DFT results

CuAl2AsSe2 [I-4m2], Bi substituting for Se, 1 in 10 by r2SCAN+rVV10 => total spin magnetic moment of the cell 1 μ_B, largest local magnetic moment (spin contribution) 0.224 μ_B
antiferrodistortive SrTiO3, Ir incorporated on the Ti sublattice, 1-in-8 replacement by LDA => total spin magnetic moment of the cell 1.001 μ_B, largest local magnetic moment (spin contribution) 0.537 μ_B